Mn4(C2O4)(PO4)2·2H2O (P21/c) / HSE06 / calculated least direct gap 3.72 eV
K2AgLaBr6 (potassium silver lanthanum bromide) (P21/c) / HSE06 / calculated least direct gap 4.65 eV / calculated band gap with spin-orbit coupling 4.39 eV